r2SCAN+U gives KPdCrF6 in R3 a magnetic moment of 5.00 μB/formula unit.

r2SCAN+rVV10 gives Ba2GeS4 in Pnma a magnetic moment of 0.00 μB/formula unit.

optPBE-vdW gives FeRuGa in Cm (remark: not the ground state) a magnetic moment of 2.08 μB/formula unit.

r2SCAN predicts that Au6Sn5 in C2/c has a magnetic moment of 0.00 μB/formula unit.

r2SCAN+U predicts that ZnFe2V3O11 in P-1 has a magnetic moment of 0.00 μB/formula unit.

r2SCAN+rVV10 gives ZrO2SCl4 in P-1 a magnetic moment of 0.00 μB/formula unit.

r2SCAN+rVV10 predicts that Ba2Sn in Fm-3m has a magnetic moment of 0.00 μB/formula unit.

r2SCAN+rVV10 predicts that TaNBr2 in Imm2 has a magnetic moment of 0.00 μB/formula unit.